* monoclinic TiCs₂F₂I₄ (C2/m): PBEsol median optical excitation energy 5.418 eV, mh* (harmonic average over directions) 0.879 m_0
* tetragonal ZnCd₄S₅ (I4̄m2), biaxially strained by -2.4% in the (001) plane: PBEsol median optical excitation energy 5.667 eV, E_strained − E_unstrained 5.289 meV atom⁻¹, mean biaxial stress (tension positive) -1.407 GPa
* cubic AlLaO₃ (Pm3̄m): PBEsol median optical excitation energy 8.642 eV
* BTe (Fmm2): r2SCAN median optical excitation energy 5.088 eV
* LaYO3 (Pm-3m): mBJ median optical excitation energy 6.359 eV
* orthorhombic PbSeS (P2₁2₁2), periodic 2/2 multilayer: r²SCANh median optical excitation energy 4.333 eV
* andalusite (Al₂SiO₅), at 16 GPa: mBEEF median optical excitation energy 14.95 eV
* Lu2NbVO8 (C2): PBEsol median optical excitation energy 7.016 eV
* monoclinic SnHgAg₂S₂Se₂ (Cm): HSE06 (remark: doubtful) median optical excitation energy 4.555 eV
* tetragonal Cd₅S₄Se (I4/m), +2% strain along the [001] axis, no transverse cell relaxation: TM median optical excitation energy 4.453 eV, E_strained − E_unstrained 2.878 meV atom⁻¹, uniaxial stress (+ tensile, − compressive) 2.552 GPa
* tetragonal Cs₃H₂F (I4/mmm): evGW0@r²SCAN median optical excitation energy 13.85 eV
* MgSiO₃ post-perovskite (Cmcm), at 4.5 GPa: PBEsol median optical excitation energy 13.08 eV
* chalcopyrite-type CuPN₂: mBJ median optical excitation energy 9.037 eV
* wurtz-stannite CdCu₂SiS₄, at 7.5 GPa: r2SCAN median optical excitation energy 6.047 eV
* rhombohedral RhAuO₂ (R3̄m), +1.8% shear, axes [11̄00] and [0001]: r2SCAN median optical excitation energy 3.486 eV, E_strained − E_unstrained 0.395 meV atom⁻¹, shearing stress 0.543 GPa
* trigonal Sr₃Al₃SiGeNbO₁₄ (P3): r2SCAN median optical excitation energy 10.64 eV, ΔE_mix vs. P321 Sr₃Al₃Ge₂NbO₁₄ and P321 Sr₃Al₃Si₂NbO₁₄ 0.145 meV atom⁻¹